DFT results

r2SCAN+U run on Pb₄CrSb₃O₁₃ [R3m, #160] finished: effective hole mass parallel to the ab plane = 2.7 m₀, hole mass parallel to the c-axis = 11 m₀